- orthorhombic La3Ir2Pd2Ge4 (space group Immm): r²SCAN DOS at the Fermi level 0.57 per eV per atom
- tetragonal Ta7Ni (space group I4/mmm): r²SCAN theoretical density 16.08 g/cm3, average nearest-neighbor distance ⟨dNN⟩ 2.791 Å, unit-cell edge length a 4.555 Å, c lattice constant 13.20 Å, mean Ni-site bond distance (CN = 8) 2.785 Å
- trigonal CeMnBr6 (space group P-31m): HSE theoretical E_gap 2.0 eV
- rhombohedral barium hexafluoroplumbate (space group R-3m): GGA-PBEsol (remark: without LO-TO splitting) highest Γ-point phonon frequency 512 cm^-1
- cubic Ru2WGa (space group Fm-3m): r²SCAN volume-normalized absorption cross section of a small nanosphere in water (400–700 nm) 4.5 μm²/μm³, volume-normalized absorption cross section of a small nanosphere in water (700–1350 nm) 3.7 μm²/μm³
- anhydrite (calcium sulphate) (space group Cmcm), Li interstitial, growth conditions most conducive to defect formation: r2SCAN with HSE06 band edges (remark: further charges may be stable) midgap formation energy 1.01 eV
- C28H22N2O18Sm2 (space group P-1), H vacancy, site 2i at 0.43 0.39 0.93, in equilibrium with the phases into which the crystal would decompose: r2SCAN+rVV10 with HSE06 band edges defect formation energy at the valence band maximum (q = +1) 2.45 eV, defect formation energy at the valence band maximum (q = 0) 2.22 eV, defect formation energy at the valence band maximum (q = -1) 5.21 eV
- bilayer NbS2Cl2: r2SCAN+rVV10 normal traction–separation stiffness 46.8 GPa/nm, shear stiffness 11.8 GPa/nm, interlayer distance between facing atomic planes 2.19 Å
- rutile VO2 (space group P42/mnm), -1.5% uniaxial strain along [110]: HSE magnetic moment 0.3 μ_B/atom
- cubic RbRaF6 (space group Pm-3), +1% [001] uniaxial strain: r²SCAN (remark: without LO-TO splitting) highest Γ-point phonon frequency 317 cm^-1
- monoclinic BaIr2SnSb (space group P21/m): r²SCAN Ba 5p orbital occupancy per atom 6.0, occupied Ba 5p band centre relative to EF -13.23 eV, Ir 5d orbital occupancy per atom 8.3, occupied Ir 5d band centre relative to EF -2.43 eV, Sn 5s orbital occupancy per atom 1.5, occupied Sn 5s band centre relative to EF -7.60 eV
- monoclinic CoSI (space group C2/m): r2SCAN+rVV10 shifted to the HSE06 gap theoretical onset energy in excess of the band gap Eg 0.30 eV, direct absorption edge (α = 10 μm⁻¹) 1.91 eV, direct absorption coefficient at 589 nm 20 per μm, ideal solar cell efficiency η (thickness L = 0.5 μm, direct absorption) 22.5 %
- cubic MnInCr4S8 (space group F-43m): r2SCAN + SOC spin-only magnetisation 0.34 T
- orthorhombic LaCuSn3 (space group Cmmm): r²SCAN reflectivity for light of wavelength 450 nm 54 %, reflectivity for light of wavelength 550 nm 56 %, reflectivity for light of wavelength 633 nm 57 %, reflectivity for light of wavelength 650 nm 58 %
- orthorhombic Ca2Au4Zn3 (space group Cmce): r²SCAN EFG Vzz (Ca) 0.87 ×10²¹ V/m², EFG asymmetry parameter η at the Ca site 0.10, absolute value of eQV_zz/h at the calcium nucleus 0.862 MHz, max. NQR freq. (Ca) 0.185 MHz
- monoclinic ScSe2 (space group C2/m), I replacing Se, most favourable growth environment for this defect, position 4i, (x, y, z) = (0.19, 0, 0.72): r2SCAN with HSE06 band edges midgap formation energy 1.90 eV
- Zr2RuGe2 (space group P4/mbm), +1% uniaxial strain along [110]: GGA-PBEsol near-Fermi-level density of states (DOS, window half-width ≈ 0.2 eV) 0.354 states/eV per atom, energy relative to the unstrained structure 1.419 meV per atom, applied uniaxial stress (σ > 0 for tension) 2.574 GPa
- β-Al0.75In0.5Ga0.75O3/β-Al0.5In0.25Ga1.25O3 heterojunction, (001) orientation, at the in-plane lattice constant of β-Al0.75In0.5Ga0.75O3: a dielectric-dependent hybrid + SOC (remark: this method failed a lab check: barrier for holes) VBM of β-Al0.75In0.5Ga0.75O3 relative to β-Al0.5In0.25Ga1.25O3 -0.032 eV
- amorphous Hf62Mg17Zr15Si6 oxynitride with 11% N: r2SCAN+rVV10 (remark: a learned potential made the glass) Born effective charge averaged over Hf atoms 4.86 e, Born effective charge averaged over Mg atoms 2.17 e, Born effective charge averaged over N atoms -2.93 e, Born effective charge averaged over O atoms -2.44 e, Born effective charge averaged over Si atoms 3.49 e, Born effective charge averaged over Zr atoms 4.89 e
- orthorhombic Y2PdSn (space group Amm2): MACE-MPA-0 (machine-learned potential) formation energy -0.8 eV atom⁻¹
- orthorhombic Cd2ZnSe2S (space group Cmc21), vacant Zn site: r2SCAN+rVV10 with HSE06 band edges (remark: further charges may be stable) E_ZPL (electron capture, initial charge -1) 1.05 eV, lattice relaxation energy for electron capture by the -1 charge state 0.42 eV, ⟨ħω⟩ (e⁻ capture, initial q = -1) 15 meV, Huang–Rhys factor S (lower bound, electron capture, q = -1) 27.9, classical electron capture barrier for charge state -1 0.23 eV, PL peak position for radiative electron capture by the -1 charge state 0.63 eV
- monoclinic KTlIn2Br4 (space group P2/m): r2SCAN+rVV10 K 3p orbital occupancy per atom 6.0, centroid of the occupied K 3p PDOS (E_VBM = 0) -13.49 eV, Tl 6s orbital occupancy per atom 1.9, centroid of the occupied Tl 6s PDOS (E_VBM = 0) -4.55 eV, Tl 6p orbital occupancy per atom 0.8, In 5s orbital occupancy per atom 1.9
- amorphous silicon zirconium boron oxide (Zr/(Si+Zr+B) = 0.23, B/(Si+Zr+B) = 0.13): r2SCAN+rVV10 (remark: a learned potential made the glass) density (d) 2.922 g/cm3, elastic modulus 69.545 GPa, mean cationic coordination number ⟨CN⟩ 4.221, bond length (mean) 1.728 Å, energy of formation -3.043 eV atom⁻¹
- triclinic C4H10Se (space group P1), (010)-plane biaxial strain: +1.5%, cell clamped out of plane: TASK hole effective mass (harmonic mean over directions) 4.989 m0